First-principles data

rhombohedral K2Hf(IO3)6 (space group R-3) / DFT (r2SCAN) / E_above_hull: 0.0 meV per atom / E_coh: 3.43 eV atom⁻¹ / density: 5.01 g/cm^3 / formation enthalpy with spin-orbit coupling: -0.945 eV atom⁻¹
rhombohedral NbHTeSe (space group R3m) / r2SCAN+rVV10 / E_above_hull: 6 meV per atom / E_coh: 4.29 eV atom⁻¹ / density: 6.66 g/cm^3 / formation enthalpy with spin-orbit coupling: -0.711 eV atom⁻¹
triclinic C18H28Cl2F10P2Pd (space group P-1) / r2SCAN+rVV10 / E_above_hull: 219 meV per atom / E_coh: 4.24 eV atom⁻¹ / density: 1.84 g/cm^3
trigonal SrSnF6 (space group P312) / DFT (r2SCAN) / E_above_hull: 20 meV per atom / E_coh: 4.61 eV atom⁻¹ / density: 3.89 g/cm^3 / formation enthalpy with spin-orbit coupling: -3.312 eV atom⁻¹
Na2Fe(PO4)F (space group Pbcn) / r2SCAN+U / E_above_hull: 0.0 meV per atom / density: 3.39 g/cm^3
monoclinic ZnGe2Cl6 (space group C2/c) / r2SCAN+rVV10 / E_above_hull: 36 meV per atom / E_coh: 3.04 eV atom⁻¹ / density: 2.99 g/cm^3
monoclinic KBa2P5O15 (space group Pc) / DFT (r2SCAN) / E_above_hull: 6 meV per atom / E_coh: 5.47 eV atom⁻¹ / density: 3.43 g/cm^3
Ba3Se2S (space group P-3m1) / r2SCAN+rVV10 / E_above_hull: 4 meV per atom / E_coh: 4.94 eV atom⁻¹ / density: 4.77 g/cm^3
orthorhombic RbBeMnS3 (space group Cmcm) / DFT (r2SCAN) / E_above_hull: 23 meV per atom / E_coh: 3.95 eV atom⁻¹ / density: 3.18 g/cm^3
monoclinic CsReOF6 (space group P2_1/c) / DFT (r2SCAN) / E_above_hull: 0.0 meV per atom / E_coh: 4.34 eV atom⁻¹ / density: 4.86 g/cm^3 / formation enthalpy with spin-orbit coupling: -2.519 eV atom⁻¹
hexagonal CsNpO2(CO3) (space group P6_3/mmc) / r2SCAN+U / E_above_hull: 0.0 meV per atom / density: 5.54 g/cm^3
orthorhombic RbZnI3 (space group Cmc2_1) / r2SCAN+rVV10 / E_above_hull: 20 meV per atom / E_coh: 2.47 eV atom⁻¹ / density: 4.33 g/cm^3 / formation enthalpy with spin-orbit coupling: -1.077 eV atom⁻¹
ZrSnO4 (space group C2/c) / DFT (r2SCAN) / E_above_hull: 67 meV per atom / E_coh: 6.12 eV atom⁻¹ / density: 6.61 g/cm^3 / formation enthalpy with spin-orbit coupling: -2.735 eV atom⁻¹
monoclinic Na3Pu2TiS6 (space group C2/m) / DFT (r2SCAN) / E_above_hull: 32 meV per atom / E_coh: 4.47 eV atom⁻¹ / density: 4.99 g/cm^3 / formation enthalpy with spin-orbit coupling: -1.782 eV atom⁻¹
monoclinic C11H18O3S2 (space group C2) / r2SCAN+rVV10 / E_above_hull: 164 meV per atom / E_coh: 4.40 eV atom⁻¹ / density: 1.45 g/cm^3
tetragonal NaBiCrMoO8 (space group I-4) / DFT (r2SCAN) / E_above_hull: 6 meV per atom / E_coh: 4.86 eV atom⁻¹ / density: 5.45 g/cm^3 / formation enthalpy with spin-orbit coupling: -1.878 eV atom⁻¹
orthorhombic CsCdP3O9 (space group Pnma) / DFT (r2SCAN) / E_above_hull: 0.0 meV per atom / E_coh: 4.97 eV atom⁻¹ / density: 3.48 g/cm^3
monoclinic Li3Mg2WO6 (space group C2/m) / r2SCAN+U / E_above_hull: 48 meV per atom / density: 5.18 g/cm^3
monoclinic RbCdRuBr6 (space group C2) / r2SCAN+rVV10 / E_above_hull: 60 meV per atom / E_coh: 2.91 eV atom⁻¹ / density: 4.39 g/cm^3
C10H10F6N2PPd (space group P-1) / r2SCAN+rVV10 / E_above_hull: 195 meV per atom / E_coh: 4.82 eV atom⁻¹ / density: 2.30 g/cm^3
delafossite SmCuO2 / DFT (r2SCAN) (remark: 4f levels left out) / E_above_hull: 35 meV per atom / density: 6.20 g/cm^3
orthorhombic KNaAl2O(AsO4)2 (space group Pnma) / DFT (r2SCAN) / E_above_hull: 9 meV per atom / E_coh: 4.94 eV atom⁻¹ / density: 3.53 g/cm^3
Cs2NdHoO4 (space group P-3m1) / DFT (r2SCAN) (remark: 4f levels left out) / E_above_hull: 16 meV per atom / density: 6.90 g/cm^3
monoclinic TlCd3Cl7 (space group C2/m) / r2SCAN+rVV10 / E_above_hull: 60 meV per atom / E_coh: 2.76 eV atom⁻¹ / density: 4.88 g/cm^3 / formation enthalpy with spin-orbit coupling: -1.328 eV atom⁻¹